First-principles data

- Mg$_8$Au$_2$Ga$_3$ (Cmmm, No. 65): r2SCAN energy above hull 57 meV/atom, cohesive energy 2.51 eV/atom, states at Fermi level 0.33 per eV per atom, unenhanced Sommerfeld coefficient 10.1 mJ/(mol K²), density 4.89 g/cm³, formation energy with spin-orbit coupling -0.285 eV/atom
- Ag$_4$HgF$_{12}$ (Immm, No. 71): r2SCAN energy above hull 39 meV/atom, cohesive energy 2.60 eV/atom, states at Fermi level 0.12 per eV per atom, unenhanced Sommerfeld coefficient 4.9 mJ/(mol K²), density 5.18 g/cm³, formation energy with spin-orbit coupling -1.282 eV/atom
- La$_2$Pd$_6$SnB (R$\bar{3}$m, No. 166): r2SCAN energy above hull 55 meV/atom, cohesive energy 4.94 eV/atom, states at Fermi level 0.68 per eV per atom, unenhanced Sommerfeld coefficient 16.1 mJ/(mol K²), density 8.91 g/cm³, formation energy with spin-orbit coupling -0.744 eV/atom
- La$_3$Ni$_6$Zn$_2$ (Im$\bar{3}$m, No. 229): r2SCAN energy above hull 26 meV/atom, cohesive energy 4.19 eV/atom, states at Fermi level 0.57 per eV per atom, unenhanced Sommerfeld coefficient 14.9 mJ/(mol K²), density 7.97 g/cm³
- RuRhPd$_2$ (R3m, No. 160): r2SCAN energy above hull 70 meV/atom, cohesive energy 4.92 eV/atom, states at Fermi level 1.45 per eV per atom, unenhanced Sommerfeld coefficient 13.64 mJ/(mol K²), density 12.13 g/cm³
- CaZrFe$_2$Si$_2$C (Cm, No. 8): r2SCAN energy above hull 128 meV/atom, cohesive energy 5.30 eV/atom, states at Fermi level 0.37 per eV per atom, unenhanced Sommerfeld coefficient 6.02 mJ/(mol K²), density 4.99 g/cm³
- Ba$_{12}$Au$_5$O$_2$ (C2/m, No. 12): r2SCAN energy above hull 73 meV/atom, cohesive energy 3.44 eV/atom, states at Fermi level 0.73 per eV per atom, unenhanced Sommerfeld coefficient 32.9 mJ/(mol K²), density 5.72 g/cm³, formation energy with spin-orbit coupling -0.949 eV/atom
- ScZrAu$_4$ (P4/mmm, No. 123): r2SCAN energy above hull 0.0 meV/atom, cohesive energy 4.67 eV/atom, states at Fermi level 0.31 per eV per atom, unenhanced Sommerfeld coefficient 4.38 mJ/(mol K²), density 13.81 g/cm³, formation energy with spin-orbit coupling -0.795 eV/atom
- Ba3In4Bi4 (Immm): r2SCAN+rVV10 energy above hull 37 meV/atom, cohesive energy 3.15 eV/atom, states at Fermi level 0.25 per eV per atom, unenhanced Sommerfeld coefficient 6.4 mJ/(mol K²), density 7.35 g/cm³, formation energy with spin-orbit coupling -0.641 eV/atom
- BaMgRhIn$_2$ (P4/mmm, No. 123): r2SCAN energy above hull 80 meV/atom, cohesive energy 3.30 eV/atom, states at Fermi level 0.48 per eV per atom, unenhanced Sommerfeld coefficient 5.65 mJ/(mol K²), density 6.02 g/cm³
- LaYPdAg (Amm2, No. 38): r2SCAN energy above hull 44 meV/atom, cohesive energy 4.31 eV/atom, states at Fermi level 0.68 per eV per atom, unenhanced Sommerfeld coefficient 6.44 mJ/(mol K²), density 7.25 g/cm³
- Ni$_2$PdS$_4$ (Fd$\bar{3}$m, No. 227): r2SCAN energy above hull 49 meV/atom, cohesive energy 4.02 eV/atom, states at Fermi level 0.45 per eV per atom, unenhanced Sommerfeld coefficient 7.42 mJ/(mol K²), density 5.23 g/cm³
- Y2Ni2Te (P-6m2): r2SCAN energy above hull 15 meV/atom, cohesive energy 4.82 eV/atom, states at Fermi level 0.94 per eV per atom, unenhanced Sommerfeld coefficient 11.05 mJ/(mol K²), density 6.33 g/cm³, formation energy with spin-orbit coupling -0.852 eV/atom
- La$_2$Co$_2$Si$_2$C (C2/m, No. 12): r2SCAN energy above hull 9 meV/atom, cohesive energy 5.46 eV/atom, states at Fermi level 0.50 per eV per atom, unenhanced Sommerfeld coefficient 8.19 mJ/(mol K²), density 6.21 g/cm³
- LaCu$_2$As$_2$ (P4/nmm, No. 129): r2SCAN energy above hull 53 meV/atom, cohesive energy 4.24 eV/atom, states at Fermi level 0.18 per eV per atom, unenhanced Sommerfeld coefficient 2.05 mJ/(mol K²), density 7.48 g/cm³
- CrMnIrAl (F$\bar{4}$3m, No. 216): r2SCAN energy above hull 0.0 meV/atom, cohesive energy 4.91 eV/atom, states at Fermi level 0.42 per eV per atom, unenhanced Sommerfeld coefficient 4.00 mJ/(mol K²), density 9.87 g/cm³, formation energy with spin-orbit coupling -0.549 eV/atom